Within r²SCAN+rVV10, ordered Rb$_{0.5}$K$_{0.5}$TlTe (P$\bar{3}$m1) is found to have a ΔH$_{f}$ of -0.8 eV/atom.

Within HSE, BaV$_{2}$O$_{5}$ (Pmmn) is found to have a maximum absolute local magnetic moment on V (atomic-sphere integration) of 0.71 μ_B.

Within r²SCAN+rVV10, an orthorhombic LaRh (010)/monoclinic As$_{2}$S$_{3}$ (010) stack is found to have a minimum atom–atom distance between film and substrate of 2.29 Å and a potential step due to the interface dipole of -2.09 eV.

Within r²SCAN, Zr5Sn3P (P63/mcm) is found to have an elastic constant C$_{11}$ of 237 GPa, an elastic constant C$_{12}$ of 74.0 GPa, an elastic constant C$_{13}$ of 66.0 GPa, an elastic constant C$_{33}$ of 179 GPa and an elastic constant C$_{44}$ of 76.0 GPa.